DFT results

- PtAlRhO6 (No. 163): r2SCAN energy above the convex hull 81 meV atom⁻¹, crystal binding energy relative to isolated atoms 4.90 eV per atom, electronic density of states at the Fermi level N(EF) 0.21 per eV per atom, unenhanced Sommerfeld coefficient γ 4.41 mJ/(mol K²), D_calc 7.91 g/cm³, E_form (SOC) -1.379 eV per atom
- Au6In2Ga (No. 164): r2SCAN energy above the convex hull 75 meV atom⁻¹, crystal binding energy relative to isolated atoms 3.23 eV per atom, electronic density of states at the Fermi level N(EF) 0.33 per eV per atom, unenhanced Sommerfeld coefficient γ 7.02 mJ/(mol K²), D_calc 12.9 g/cm³, E_form (SOC) -0.108 eV per atom
- VCr3Al2C2 (No. 156): r2SCAN energy above the convex hull 48 meV atom⁻¹, crystal binding energy relative to isolated atoms 4.93 eV per atom, electronic density of states at the Fermi level N(EF) 0.53 per eV per atom, unenhanced Sommerfeld coefficient γ 10.08 mJ/(mol K²), D_calc 5.16 g/cm³
- Sr2InSn6 (No. 71): r2SCAN energy above the convex hull 100 meV atom⁻¹, crystal binding energy relative to isolated atoms 3.15 eV per atom, electronic density of states at the Fermi level N(EF) 0.38 per eV per atom, unenhanced Sommerfeld coefficient γ 8.10 mJ/(mol K²), D_calc 5.88 g/cm³, E_form (SOC) -0.312 eV per atom
- La2PtAu (No. 11): r2SCAN energy above the convex hull 0.0 meV atom⁻¹, crystal binding energy relative to isolated atoms 5.33 eV per atom, electronic density of states at the Fermi level N(EF) 0.76 per eV per atom, unenhanced Sommerfeld coefficient γ 7.16 mJ/(mol K²), D_calc 10.48 g/cm³, E_form (SOC) -1.085 eV per atom
- Fe2Ir (No. 12): r2SCAN energy above the convex hull 81 meV atom⁻¹, crystal binding energy relative to isolated atoms 5.58 eV per atom, electronic density of states at the Fermi level N(EF) 0.70 per eV per atom, unenhanced Sommerfeld coefficient γ 4.92 mJ/(mol K²), D_calc 13.07 g/cm³, E_form (SOC) -0.098 eV per atom
- Y3Co7Cu2 (No. 166): r2SCAN energy above the convex hull 38 meV atom⁻¹, crystal binding energy relative to isolated atoms 4.55 eV per atom, electronic density of states at the Fermi level N(EF) 0.47 per eV per atom, unenhanced Sommerfeld coefficient γ 13.3 mJ/(mol K²), D_calc 7.53 g/cm³
- RbTlAg2Cl5 (P4/mmm): r2SCAN+rVV10 energy above the convex hull 45 meV atom⁻¹, crystal binding energy relative to isolated atoms 2.94 eV per atom, electronic density of states at the Fermi level N(EF) 0.21 per eV per atom, unenhanced Sommerfeld coefficient γ 4.41 mJ/(mol K²), D_calc 4.64 g/cm³, E_form (SOC) -1.129 eV per atom
- Pd5Zn (No. 12): r2SCAN energy above the convex hull 17 meV atom⁻¹, crystal binding energy relative to isolated atoms 3.89 eV per atom, electronic density of states at the Fermi level N(EF) 1.20 per eV per atom, unenhanced Sommerfeld coefficient γ 17.04 mJ/(mol K²), D_calc 11.3 g/cm³
- CaAg4Al2 (I4/mmm): r2SCAN energy above the convex hull 14 meV atom⁻¹, crystal binding energy relative to isolated atoms 3.19 eV per atom, electronic density of states at the Fermi level N(EF) 0.29 per eV per atom, unenhanced Sommerfeld coefficient γ 4.76 mJ/(mol K²), D_calc 6.73 g/cm³
- Ta6Rh5Pd (No. 71): r2SCAN energy above the convex hull 35 meV atom⁻¹, crystal binding energy relative to isolated atoms 7.05 eV per atom, electronic density of states at the Fermi level N(EF) 0.69 per eV per atom, unenhanced Sommerfeld coefficient γ 19.4 mJ/(mol K²), D_calc 15.08 g/cm³, E_form (SOC) -0.470 eV per atom
- NiRh3As2 (No. 72): r2SCAN energy above the convex hull 85 meV atom⁻¹, crystal binding energy relative to isolated atoms 4.84 eV per atom, electronic density of states at the Fermi level N(EF) 0.44 per eV per atom, unenhanced Sommerfeld coefficient γ 6.18 mJ/(mol K²), D_calc 10.24 g/cm³
- Bi3CuO6 (No. 36): r2SCAN energy above the convex hull 123 meV atom⁻¹, crystal binding energy relative to isolated atoms 3.80 eV per atom, electronic density of states at the Fermi level N(EF) 0.28 per eV per atom, unenhanced Sommerfeld coefficient γ 6.7 mJ/(mol K²), D_calc 8.99 g/cm³, E_form (SOC) -0.885 eV per atom
- Sc2MnNi3 (No. 194): r2SCAN energy above the convex hull 0.0 meV atom⁻¹, crystal binding energy relative to isolated atoms 4.64 eV per atom, electronic density of states at the Fermi level N(EF) 0.53 per eV per atom, unenhanced Sommerfeld coefficient γ 7.56 mJ/(mol K²), D_calc 6.26 g/cm³
- VNi2Pt2 (No. 12): r2SCAN energy above the convex hull 68 meV atom⁻¹, crystal binding energy relative to isolated atoms 5.40 eV per atom, electronic density of states at the Fermi level N(EF) 1.03 per eV per atom, unenhanced Sommerfeld coefficient γ 12.15 mJ/(mol K²), D_calc 14.36 g/cm³, E_form (SOC) -0.330 eV per atom
- Ti3CoC (Cmcm): r2SCAN energy above the convex hull 86 meV atom⁻¹, crystal binding energy relative to isolated atoms 5.81 eV per atom, electronic density of states at the Fermi level N(EF) 0.62 per eV per atom, unenhanced Sommerfeld coefficient γ 7.30 mJ/(mol K²), D_calc 5.45 g/cm³